According to r2SCAN, iron palladium selenide (Fe2PdSe4) (C2/m) has an energy above the hull (EAH) of 82 meV per atom, a cohesive energy of 3.68 eV/atom, a N(E_F) of 0.61 per eV per atom, a bare Sommerfeld coefficient of 10.01 mJ/(mol K²) and a ρ of 6.64 g/cm^3.
At the r2SCAN level, a-Ta0.62Cu0.23Ir0.08Pt0.07 (remark: a learned potential made the glass; some cells are partly ordered) shows a vibrational entropy at 300 K of 4.67 k_B per atom and a phonon zero-point energy of 25.0 meV per atom.
At the r2SCAN level, scandium palladium oxide (Sc2PdO) (C2/m) shows an energy above the hull (EAH) of 102 meV per atom, a cohesive energy of 5.73 eV/atom, a N(E_F) of 0.53 per eV per atom, a bare Sommerfeld coefficient of 5.00 mJ/(mol K²) and a ρ of 5.22 g/cm^3.
At the r2SCAN level, calcium magnesium fluoride (CaMgF4) (C2/c) shows an entropy of lattice vibrations at 50 K of 4.8 J/(mol K), an entropy of lattice vibrations at 100 K of 27.0 J/(mol K), an entropy of lattice vibrations at 200 K of 82.2 J/(mol K), an entropy of lattice vibrations at 298 K of 128.4 J/(mol K), an entropy of lattice vibrations at 600 K of 223.2 J/(mol K) and an entropy of lattice vibrations at 1000 K of 297.6 J/(mol K).
According to r2SCAN, zinc beryllium selenide (ZnBe2Se3) (Cc) has a constant-volume heat capacity at 50 K of 30.0 J/(mol K), a constant-volume heat capacity at 100 K of 69.0 J/(mol K), a constant-volume heat capacity at 200 K of 109.2 J/(mol K), a constant-volume heat capacity at 298 K of 127.2 J/(mol K), a constant-volume heat capacity at 600 K of 143.4 J/(mol K) and a constant-volume heat capacity at 1000 K of 147.0 J/(mol K).
At the r2SCAN level, calcium ruthenium oxide (CaRuO3) (I4/mcm) shows an energy above the hull (EAH) of 53 meV per atom, a cohesive energy of 5.40 eV/atom, a N(E_F) of 0.26 per eV per atom, a bare Sommerfeld coefficient of 3.05 mJ/(mol K²) and a ρ of 5.50 g/cm^3. As measured, CaRuO3 (Pnma) has a Sommerfeld coefficient of 84 mJ/(mol K²) (polycrystal, specific heat).
At the r2SCAN level, magnesium cobalt silicide (MgCoSi3) (Cmmm) shows an energy above the hull (EAH) of 138 meV per atom, a cohesive energy of 4.25 eV/atom, a N(E_F) of 0.38 per eV per atom, a bare Sommerfeld coefficient of 4.40 mJ/(mol K²) and a ρ of 3.68 g/cm^3.
According to r2SCAN, Ba2Au6ZnGa intermetallic (R-3m) has an energy above the hull (EAH) of 51 meV per atom, a cohesive energy of 3.47 eV/atom, a N(E_F) of 0.38 per eV per atom, a bare Sommerfeld coefficient of 8.9 mJ/(mol K²), a ρ of 10.85 g/cm^3 and a formation energy with SOC of -0.567 eV/atom.
According to r²SCAN, quasi-harmonic to first order, at constant pressure, with the electrons' part, if any, TiGeO4 (Cmmm) has a constant-pressure heat capacity C_p at room temperature computed with the r2SCAN functional of 108.0 J/(mol K).
At the r2SCAN level, Ra2Cr2OSe2F2 (I4/mmm) shows an energy above the hull (EAH) of 67 meV per atom, a cohesive energy of 4.57 eV/atom, a N(E_F) of 0.12 per eV per atom, a bare Sommerfeld coefficient of 2.43 mJ/(mol K²), a ρ of 6.94 g/cm^3 and a formation energy with SOC of -2.401 eV/atom.
At the r2SCAN level, lanthanum silver oxide (La2Ag2O5) (C2/m) shows an energy above the hull (EAH) of 63 meV per atom, a cohesive energy of 5.20 eV/atom, a N(E_F) of 0.31 per eV per atom, a bare Sommerfeld coefficient of 6.48 mJ/(mol K²) and a ρ of 6.96 g/cm^3.
According to PBEsol+DMFT, the (110) surface of MgNbCo2 (Fm-3m) (4.2 Å film) has a Sommerfeld parameter γ of 16.248 mJ/(mol K²).
According to r2SCAN, barium silver sulfide (BaAg2S2) (P-3m1) has an entropy of lattice vibrations at 50 K of 43.0 J/(mol K), an entropy of lattice vibrations at 100 K of 96.5 J/(mol K), an entropy of lattice vibrations at 200 K of 169.5 J/(mol K), an entropy of lattice vibrations at 298 K of 216.5 J/(mol K), an entropy of lattice vibrations at 600 K of 301.5 J/(mol K) and an entropy of lattice vibrations at 1000 K of 365.0 J/(mol K).
At the r2SCAN level, lanthanum tin silicide (LaSnSi) (Cmcm) shows an energy above the hull (EAH) of 67 meV per atom, a cohesive energy of 4.60 eV/atom, a N(E_F) of 0.42 per eV per atom, a bare Sommerfeld coefficient of 3.00 mJ/(mol K²), a ρ of 5.86 g/cm^3 and a formation energy with SOC of -0.651 eV/atom.
At the r²SCAN, harmonic level, Sr6Mg23Cd intermetallic (Fm-3m) shows an edge wavenumber ratio ν_high/ν_low for the first gap in the r2SCAN lattice vibration spectrum (1 in the absence of a gap) of 1, an E_ZPE (r2SCAN) of 27.8 meV per atom and a r2SCAN vibrational entropy at 298 K of 1092 J/(mol K).
At the r²SCAN, harmonic, at constant volume level, Hf4BN3 (Pm-3m) shows a harmonic heat capacity C_V at 298 K (r2SCAN) of 156.0 J/(mol K).
According to r2SCAN, NbPt12Sn3 intermetallic (P4/mmm) has an energy above the hull (EAH) of 13 meV per atom, a cohesive energy of 5.74 eV/atom, a N(E_F) of 0.29 per eV per atom, a bare Sommerfeld coefficient of 10.9 mJ/(mol K²), a ρ of 17.9 g/cm^3 and a formation energy with SOC of -0.426 eV/atom.
At the r2SCAN level, CaGa4O7 (Pmn21) shows a constant-volume heat capacity at 50 K of 46 J/(mol K), a constant-volume heat capacity at 100 K of 104 J/(mol K), a constant-volume heat capacity at 200 K of 179 J/(mol K), a constant-volume heat capacity at 298 K of 223 J/(mol K), a constant-volume heat capacity at 600 K of 275 J/(mol K) and a constant-volume heat capacity at 1000 K of 290 J/(mol K).
According to r²SCAN, harmonic, BeGeAs2 (I-42d) has an edge wavenumber ratio ν_high/ν_low for the first gap in the r2SCAN lattice vibration spectrum (1 in the absence of a gap) of 1.12, an E_ZPE (r2SCAN) of 49.1 meV per atom and a r2SCAN vibrational entropy at 298 K of 103.2 J/(mol K).
According to PET-OMAD-S (machine-learned potential), WMoRu2 (Pmmm) has a lowest Γ-point phonon frequency excluding acoustic modes (imaginary reported as negative) of 80.78 cm^-1, an average linear thermal expansion coefficient at room temperature of 8.389 ppm/K, a Grüneisen γ(300 K) of 2.775, a heat capacity C_p at room temperature of 97.20 J/(mol K) and an entropy at 298.15 K of 140.60 J/(mol K).
According to PBEsol, TiCoCuSn (F-43m) has a lowest Γ-point phonon frequency excluding acoustic modes (imaginary reported as negative) of 130.4 cm^-1, an average linear thermal expansion coefficient at room temperature of 13.18 ppm/K, a Grüneisen γ(300 K) of 2.370, a heat capacity C_p at room temperature of 96.64 J/(mol K) and an entropy at 298.15 K of 137.56 J/(mol K).
According to PBEsol, MgCdSi2P4 (I-4) has a lowest Γ-point phonon frequency excluding acoustic modes (imaginary reported as negative) of 82.64 cm^-1, an average linear thermal expansion coefficient at room temperature of 3.384 ppm/K, a Grüneisen γ(300 K) of 0.479, a heat capacity C_p at room temperature of 168.80 J/(mol K) and an entropy at 298.15 K of 197.04 J/(mol K).
At the r2SCAN level, YbCo2 (Fd-3m) shows an entropy of lattice vibrations at 50 K of 15.0 J/(mol K), an entropy of lattice vibrations at 100 K of 42.9 J/(mol K), an entropy of lattice vibrations at 200 K of 85.5 J/(mol K), an entropy of lattice vibrations at 298 K of 113.4 J/(mol K), an entropy of lattice vibrations at 600 K of 164.4 J/(mol K) and an entropy of lattice vibrations at 1000 K of 202.5 J/(mol K).
At the r²SCAN, quasi-harmonic to first order, at constant pressure, with the electrons' part, if any level, La2O2(O2) (C2/m) shows a constant-pressure heat capacity C_p at room temperature computed with the r2SCAN functional of 127.2 J/(mol K).
According to r²SCAN, quasi-harmonic to first order, at constant pressure, with the electrons' part, if any, calcium osmium hydride (Ca2OsH6) (Fm-3m) has a constant-pressure heat capacity C_p at room temperature computed with the r2SCAN functional of 115.2 J/(mol K).
At the PBEsol+DMFT level, tantalum ruthenium nitride (Ta3RuN4) (P-6m2) shows a Sommerfeld parameter γ of 14.424 mJ/(mol K²).
According to PBEsol+DMFT, Ir2Cu2S5O (P1) has a Sommerfeld parameter γ of 5.25 mJ/(mol K²).
According to PBEsol+DMFT, NiCo4Pd intermetallic (P3m1) has a Sommerfeld parameter γ of 92.16 mJ/(mol K²).
According to r2SCAN, silver cadmium gallium oxide (AgCd2GaO4) (I-42m) has an entropy of lattice vibrations at 50 K of 42.4 J/(mol K), an entropy of lattice vibrations at 100 K of 93.6 J/(mol K), an entropy of lattice vibrations at 200 K of 174.4 J/(mol K), an entropy of lattice vibrations at 298 K of 235.2 J/(mol K), an entropy of lattice vibrations at 600 K of 360.8 J/(mol K) and an entropy of lattice vibrations at 1000 K of 459.2 J/(mol K).
According to r2SCAN, Cu2PtNi intermetallic (Pmmm) has a lowest Γ-point phonon frequency excluding acoustic modes (imaginary reported as negative) of 102.7 cm^-1, an average linear thermal expansion coefficient at room temperature of 11.73 ppm/K, a Grüneisen γ(300 K) of 2.149, a heat capacity C_p at room temperature of 99.12 J/(mol K) and an entropy at 298.15 K of 136.16 J/(mol K).
According to r2SCAN, Sc3Mg2Cu3 intermetallic (Immm) has an energy above the hull (EAH) of 47 meV per atom, a cohesive energy of 3.56 eV/atom, a N(E_F) of 0.66 per eV per atom, a bare Sommerfeld coefficient of 12.32 mJ/(mol K²) and a ρ of 4.26 g/cm^3.
At the PBEsol+DMFT level, Rh3Pt (I4/mmm) shows a Sommerfeld parameter γ of 15.352 mJ/(mol K²).